Calculated properties

| Formula | Symmetry | System | Theory | Heat of solution of Hf [eV] | Heat of solution of Hf at saturation [eV] | Change of volume by one atom of Hf [Å³] |
|---|---|---|---|---|---|---|
| Ti4GaN2 | Cmcm, orthorhombic | dilute Hf solute | r2SCAN | -0.90 | -0.40 | 4.3 |